| Formula | Space group | Method | Result |
|---|---|---|---|
| In8AsP2Sb5 | Cm | r2SCAN | volume of the unit cell (32 atoms) 1020 Å³; volume per atom 31.86 Å³ |
| SnGe | P6_3/mmc, hexagonal | vdW-DF-C09 | volume of the unit cell 97.97 Å³; number of formula units Z 2 |
| Ga8NAs7 | R3, rhombohedral | PET-OMat-S (machine-learned potential) | volume of the unit cell (hexagonal axes) 975.9 Å³; number of formula units Z 3 |
| Li3Rh3Pd2In2 | R-3m | r2SCAN | volume of the unit cell (hexagonal axes, Z = 3) 438.3 Å³ |
| Pb2MnCuO4 | P4/mmm, tetragonal | PBE | volume of the unit cell 120.2 Å³; number of atoms in the cell 8 |
| tetragonal perovskite barium titanium oxide | - | r2SCAN | volume of the unit cell (Z = 1) 65.50 Å³ |
| Zr3Sn | P6_3/mmc, hexagonal | PBEsol | volume of the unit cell 171.3 Å³; number of atoms in the cell 8 |
| TiV2W3N6 | Imm2, orthorhombic | r2SCAN | volume of the unit cell (Z = 2) 229.4 Å³; volume per atom 9.560 Å³ |
| Hf3Au2B4 | P-3m1, trigonal | r2SCAN | volume of the unit cell (9 atoms) 117.3 Å³ |
| HfSiO4 | Cmmm | PET-MAD-S 1.6 (machine-learned potential) | volume of the unit cell (12 atoms) 121.2 Å³ |
| Ag4Au4Al | Cm | HSE12 | volume of the unit cell 310.6 Å³; number of formula units Z 2 |
| Sr2NbSnO6 | P4/mmm, tetragonal | PBE | volume of the unit cell 139.4 Å³; number of formula units Z 1 |
| MgCd2Hg2S5 | Imm2 | r2SCAN | volume of the unit cell (20 atoms) 501.3 Å³ |
| NiAu2Ag | Cm | PBEsol | volume of the unit cell 245.3 Å³; number of formula units Z 4; volume per atom 15.33 Å³ |
| ordered Ba0.5Ca0.5Cu2Si2 | Cmmm, orthorhombic | r2SCAN | volume of the unit cell (20 atoms) 349.9 Å³ |
| BaRu2O6 | P-31m, trigonal | HSE06 | volume of the unit cell (9 atoms) 131.7 Å³; volume per atom 14.64 Å³ |
| Ti4IrRh3Sb4 | P-43m | PBEsol | volume of the unit cell 224.4 Å³; number of atoms in the cell 12 |
| LaCuHfS4 | Imma, orthorhombic | r2SCAN | volume of the unit cell 659.1 Å³; number of atoms in the cell 28; volume per atom 23.54 Å³ |
| Ce2AmO6 | P-3m1, trigonal | r2SCAN | volume of the unit cell (9 atoms) 119.4 Å³ |
| CaAl2SnO6 | P-3m1 | rev-vdW-DF2 | volume of the unit cell (Z = 1) 115.0 Å³ |
| α-molybdenum monoboride | - | MACE-MPA-0 (machine-learned potential) | volume of the unit cell (16 atoms) 166.4 Å³ |
| SnSi2O5 | Pnna, orthorhombic | HSE06 | volume of the unit cell (32 atoms) 449.3 Å³ |
| A15 trichromium silicide | - | PBE | volume of the unit cell 91.78 Å³; number of formula units Z 2 |
| Pt3Pd2 | R-3m, rhombohedral | PBEsol | volume of the unit cell (hexagonal axes) 221.8 Å³; number of formula units Z 3; volume per atom 14.79 Å³ |
| Ti4AgAl5 | P4/mmm, tetragonal | HSE03 | volume of the unit cell 161.5 Å³; number of atoms in the cell 10 |
| chromium disilicide (CrSi2) | I4/mmm, tetragonal | PBE | volume of the unit cell 71.52 Å³; number of atoms in the cell 6 |
| TiMo2Si2C5 | P3m1, trigonal | AM05 | volume of the unit cell (Z = 1) 117.4 Å³ |
| SnGeSi | C2/m | PBEsol | volume of the unit cell (12 atoms) 303.4 Å³ |
| In3GaS4 | Cmmm | r2SCAN | volume of the unit cell 349.7 Å³; number of formula units Z 2; volume per atom 21.86 Å³ |
| Co2PtMn | Pmmm | MACE-MPA-0 (machine-learned potential) | volume of the unit cell 51.01 Å³; number of formula units Z 1; volume per atom 12.75 Å³ |
| YMgCuZn | F-43m | r2SCAN | volume of the unit cell (16 atoms) 300.5 Å³ |
| Ba3ZrTi2O9 | Amm2, orthorhombic | PBEsol | volume of the unit cell 396.6 Å³; number of atoms in the cell 30 |